Compound  Space group  Method  Resistivity–mean free path product along the worst axis [×10⁻¹⁶ Ω m²]
Sc₂TiInC  P4/mmm  r²SCAN  27.3